Calculated properties

HISS run on (11-20)-oriented RbLi2BiCl6 surface in R-3, 9.9-Å-thick slab (remark: doubtful: the cell's symmetry or starting geometry may have kept it from a lower structure) finished: theoretical band gap = 4.80 eV